Simulation summary

HSE06 hybrid DFT gives N(O) in Li2Pt(IO3)6 (P3) (crystallographic site 3d, (x, y, z) = (0.53, 0.39, 0.32)) (remark: further charges may be stable) a triple donor level (+2/+3) above E_v of 1.01 eV, a triple donor level (+2/+3) below E_c of 2.53 eV, a double donor level (+1/+2) above E_v of 1.19 eV, a double donor level (+1/+2) below E_c of 2.35 eV, a donor level (0/+1) above E_v of 1.68 eV and a donor level (0/+1) below E_c of 1.85 eV.
r²SCAN with HSE06 band edges gives As(Zr) in ferroelectric orthorhombic ZrO2 a transition level (-1/+1) above E_v of 2.48 eV and a transition level (-1/+1) below E_c of 3.02 eV.